Task: estimate the r²SCAN+rVV10 result for Rb6HBr3F2 (C2/m).
Answer: energy above hull 46 meV/atom, cohesive energy 3.09 eV/atom and density 3.58 g/cm³